DFT results

Task: estimate the r²SCAN-L result for CrRu2Ga [Fm-3m].
Answer: cell volume (Z = 4) 213.4 Å³

Task: estimate the DFT (r2SCAN) result for Hf6GaSb [Pm-3].
Answer: cell volume 166.2 Å³ and number of atoms in the cell 8

Q: What does DFT (r2SCAN) give for HfTiO4 [P2/c]?
A: The cell volume (12 atoms) is 125.6 Å³ and the volume per atom is 10.47 Å³.

Q: What does r²SCAN+rVV10 give for BiGa3O6 [Pna2_1]?
A: The cell volume is 502.0 Å³, the number of atoms in the cell is 40 and the volume per atom is 12.55 Å³.

Task: estimate the DFT (r2SCAN) result for CdGa2S4 [P-42c].
Answer: cell volume (Z = 2) 321.0 Å³

Task: estimate the r²SCAN+rVV10 result for ordered HgI0.5Br1.5 [P2_1].
Answer: cell volume (12 atoms) 401.8 Å³

Task: estimate the r²SCAN+rVV10 result for Ba2SbO2SI [P2_1/m].
Answer: cell volume 374.5 Å³, number of formula units Z 2 and volume per atom 26.75 Å³

Task: estimate the r²SCAN+rVV10 result for ZnZrTe3 [C2/m].
Answer: cell volume 609.0 Å³ and number of formula units Z 4

Task: estimate the MACE-MPA-0 (machine-learned potential) result for BiScO3 [R3m].
Answer: cell volume (hexagonal axes) 228.9 Å³ and number of atoms in the cell 15

Q: What does DFT (r2SCAN) give for Mg2SiSe4 [Fd-3m]?
A: The cell volume is 1238 Å³, the number of formula units Z is 8 and the volume per atom is 22.11 Å³.

Task: estimate the DFT (r2SCAN) result for TlCuMnS2 [P4/nmm].
Answer: cell volume (10 atoms) 216.5 Å³ and volume per atom 21.65 Å³

Q: What does DFT (r2SCAN) give for InGe3Te4 [R-3m]?
A: The cell volume (hexagonal axes, 24 atoms) is 657.8 Å³.